First-principles data

| formula | symmetry | theory | remark | result |
|---|---|---|---|---|
| Mo$_{3}$B (molybdenum boride) | Cmcm, no. 63 | PET-OMat-S (machine-learned potential) | - | unit-cell volume 211.8 Å³; number of atoms in the cell 16 |
| MoTiS4 | P-6m2 | rev-vdW-DF2 | - | unit-cell volume 110.0 Å³; number of formula units Z 1; volume per atom 18.33 Å³ |
| RbKTi4W10Bi2 | P4/nmm, no. 129 | r2SCAN+rVV10 | - | unit-cell volume 757.4 Å³; number of atoms in the cell 36 |
| YSi$_{2}$TaSe$_{8}$ | I$\bar{4}$m2, no. 119 | MACE-MPA-0 (machine-learned potential) | - | unit-cell volume (24 atoms) 633.4 Å³; volume per atom 26.39 Å³ |
| Sc$_{3}$Ru$_{3}$Ga$_{2}$B (scandium ruthenium gallium boride) | P$\bar{6}$2m, no. 189 | DFT (r2SCAN) | - | unit-cell volume (Z = 1) 134.8 Å³; volume per atom 14.98 Å³ |
| intermetallic Ca$_{2}$Cu$_{2}$Sn | C2/c, no. 15 | r2SCAN+rVV10 | - | unit-cell volume 431.1 Å³; number of formula units Z 4 |
| ZnMg$_{2}$N$_{2}$ (zinc magnesium nitride) | P$\bar{3}$m1, no. 164 | PET-OMat-S (machine-learned potential) | - | unit-cell volume (Z = 1) 58.13 Å³ |
| intermetallic TaPd$_{7}$ | C2/m, no. 12 | DFT (r2SCAN) | - | unit-cell volume 241.1 Å³; number of formula units Z 2 |
| intermetallic CaPb$_{2}$Bi$_{2}$ | P$\bar{3}$m1, no. 164 | DFT (PBEsol) | - | unit-cell volume (5 atoms) 173.5 Å³; volume per atom 34.69 Å³ |
| intermetallic Pu$_{3}$Sn | P4mm, no. 99 | PET-OMat-S (machine-learned potential) | doubtful | unit-cell volume (Z = 1) 97.24 Å³ |
| Cu$_{2}$Co$_{3}$Hf$_{3}$Sc$_{2}$Ge$_{2}$Sb$_{3}$ | R3m, no. 160 | r2SCANh | - | unit-cell volume (hexagonal axes) 800.1 Å³; number of atoms in the cell 45 |
| manganese tungsten oxide (MnWO4) | P2/c, no. 13 | revTPSS | - | unit-cell volume (12 atoms) 136.3 Å³; volume per atom 11.36 Å³ |
| pyrite-type MgSe2 | Pa-3 | DFT (PBEsol) | - | unit-cell volume 265.0 Å³; number of formula units Z 4 |
| ScAlN$_{2}$ (scandium aluminum nitride) | P$\bar{4}$m2, no. 115 | DFT (PBEsol) | - | unit-cell volume 49.22 Å³; number of atoms in the cell 4; volume per atom 12.31 Å³ |
| orthorhombic perovskite HfCdO$_{3}$ | - | DFT (r2SCAN) | - | unit-cell volume (20 atoms) 248.8 Å³ |
| intermetallic TiPt$_{5}$ | Cmmm, no. 65 | r2SCAN+SOC | - | unit-cell volume (Z = 2) 181.5 Å³ |
| Ta$_{2}$Co$_{3}$Si (tantalum cobalt silicide) | P6$_{3}$/mmc, no. 194 | r2SCAN+rVV10 | - | unit-cell volume 148.8 Å³; number of formula units Z 2 |
| Ba2SnTiO6 | Amm2 | DFT (LDA) | - | unit-cell volume (20 atoms) 264.4 Å³ |
| BaCaCo$_{2}$O$_{8}$ (barium calcium cobalt oxide) | C2, no. 5 | DFT (PBEsol) | - | unit-cell volume 322.2 Å³; number of formula units Z 2 |
| Al$_{3}$Ga$_{2}$NP$_{4}$ | R3m, no. 160 | DFT (r2SCAN) | - | unit-cell volume (hexagonal axes, Z = 3) 547.2 Å³ |
| HfSiO$_{4}$ | P$\bar{3}$m1, no. 164 | MACE-MPA-0 (machine-learned potential) | - | unit-cell volume 274.6 Å³; number of formula units Z 2 |
| V$_{4}$FeGe$_{3}$ (vanadium iron germanide) | I4/mcm, no. 140 | DFT (r2SCAN) | - | unit-cell volume 429.9 Å³; number of atoms in the cell 32; volume per atom 13.44 Å³ |
| Th$_{3}$GeC | Cmcm, no. 63 | DFT (r2SCAN) | - | unit-cell volume (20 atoms) 489.2 Å³; volume per atom 24.46 Å³ |
| BaRh$_{5}$As$_{3}$ (barium rhodium arsenide) | Cmcm, no. 63 | DFT (r2SCAN) | - | unit-cell volume 640.8 Å³; number of formula units Z 4 |
| HoSF | P4/nmm, no. 129 | DFT (r2SCAN) | - | unit-cell volume (Z = 2) 95.34 Å³; volume per atom 15.89 Å³ |
| HfTeH$_{2}$ | R3m, no. 160 | DFT (PBEsol) | - | unit-cell volume (hexagonal axes) 160.2 Å³; number of atoms in the cell 12 |
| Mo$_{2}$WS$_{3}$Se$_{3}$ | Cm, no. 8 | MACE-MPA-0+D3(BJ) (machine-learned potential) | - | unit-cell volume (18 atoms) 340.1 Å³ |
| Al$_{2}$CTe | I$\bar{4}$2d, no. 122 | DFT (r2SCAN) | - | unit-cell volume 298.3 Å³; number of formula units Z 4 |
| GaFeNiZnO$_{5}$ | P3m1, no. 156 | r2SCAN+U | - | unit-cell volume (9 atoms) 95.40 Å³ |
| AgAlSTe | Pmm2, no. 25 | PET-OMat-S+D3(BJ) (machine-learned potential) | - | unit-cell volume 92.47 Å³; number of atoms in the cell 4 |
| Cd2SSeTeZn | Cc | Stillinger-Weber (force field) | - | unit-cell volume 643.8 Å³; number of formula units Z 4 |
| BAlSb$_{2}$ | R3m, no. 160 | DFT (LDA) | - | unit-cell volume (hexagonal axes) 273.1 Å³; number of atoms in the cell 12 |